Tl2BaSnTe4 (space group P-421c) was studied in r2SCAN+rVV10, where its volume of the conventional unit cell equals 565.4 Å³ and its number of formula units Z equals 2.
Within DFT-PBE, In2Al8P5Sb2As3 (space group Cm) is found to have a unit cell volume (40 atoms) of 973.2 Å³.